DFT results

Calculations on Sr2Pt7In12 [No. 174] with r²SCAN yield a volume per atom of 21.7 Å³/atom.

With r²SCAN, we obtain for La2InN3 [Pnma] a magnetization M of 0.00 Bohr magnetons per atom.

With r2SCAN+rVV10, we obtain for a film of orthorhombic Y4C5 (100) on cubic AgCl (110) (remark: this method failed a lab check: work of separation) a work per unit area to separate the interface into two free surfaces of 2.18 J/m2.

Calculations on LaMgTe2 [No. 38] with r2SCAN+rVV10 yield an average volume of lanthanum atoms by Bader partitioning of 24.0 Å³, an average volume of magnesium atoms by Bader partitioning of 10.6 Å³ and an average volume of tellurium atoms by Bader partitioning of 43.6 Å³.

Calculations on B2 cobalt monosilicide ((001) in-plane biaxial strain of -3%) with r2SCAN+rVV10 yield a magnetization M of 0.34 Bohr magnetons per atom.

With r2SCAN+rVV10, we obtain for C14H16CdI2N4O2 [No. 15] a Vzz at the I nucleus of 36.6 ×10²¹ V/m², an I quadrupolar asymmetry parameter ηQ of 0.16, an unsigned quadrupole coupling constant (QCC) of I of 608 MHz and an I NQR frequency ν_NQR (highest line) of 182 MHz.

Calculations on TaCoGa2 [No. 123] with r²SCAN yield a Drude plasma energy ħΩ_p of 4.41 eV, an RMS Fermi velocity of 5.53 ×10⁵ m/s, a figure of merit ρ0λ of 15.2 ×10⁻¹⁶ Ω m², a lowest plasma frequency ωp of 2.53 eV, a largest principal value of ωp of 5.10 eV and a ρλ along the most favorable axis of 11.4 ×10⁻¹⁶ Ω m².

With r²SCAN, we obtain for GdRuIrGe2 [No. 119] a magnetization M of 0.00 Bohr magnetons per atom.